Computed values

Ti6InBi (P-6m2) by PBEsol => softest optical mode frequency at q = 0 (negative if unstable) 68.61 1/cm
WLuO4 (P2/c, #13) by PBEsol => softest optical mode frequency at q = 0 (negative if unstable) 77.32 1/cm
ε-iron, +1.5% (11-20) biaxial strain, out-of-plane dimension fixed by HSE06 => softest optical mode frequency at q = 0 (negative if unstable) 247.7 1/cm
PbZnSeTe (P3m1), on the lattice of CdZnSeTe by r2SCAN => softest optical mode frequency at q = 0 (negative if unstable) -38.92 1/cm
BiIn4Sb3 (I4mm, #107) by r2SCAN => softest optical mode frequency at q = 0 (negative if unstable) 33.08 1/cm
ilmenite-type calcium stannate, [11-20] axis strained by -3%, remaining dimensions unchanged by PBEsol => softest optical mode frequency at q = 0 (negative if unstable) 153.4 1/cm
ScGe2 (scandium digermanide) (Cmcm, #63) by PET-OMAD-S (machine-learned potential) => softest optical mode frequency at q = 0 (negative if unstable) 80.53 1/cm
SrCaO4 (C2), +3% biaxial strain in the (001) plane, other dimensions held by r2SCAN => softest optical mode frequency at q = 0 (negative if unstable) 126.0 1/cm
BeSO4 (beryllium sulfate) (I-4, #82) by PBEsol => softest optical mode frequency at q = 0 (negative if unstable) 170.7 1/cm, average κ_L at 300 K 14.54 W/m-K, κ_L (⊥ c, 300 K) 15.45 W/m-K, κ_ph ∥ c at 300 K 12.72 W/m-K, Tr(κ_L)/3 at 300 K with zero isotopic mass variance 14.57 W/m-K
Mo7W5 (P2/m, #10) by PBEsol => softest optical mode frequency at q = 0 (negative if unstable) 118.5 1/cm, reflectance at 589 nm 59.30 %, optical constant n at 193 nm 0.962
TaVIr2 (I-4m2) by PET-OMat-S (machine-learned potential) => softest optical mode frequency at q = 0 (negative if unstable) 105.8 1/cm
CsRb2Ir3S6 (Cm) by MACE-MPA-0 (machine-learned potential) => softest optical mode frequency at q = 0 (negative if unstable) 58.81 1/cm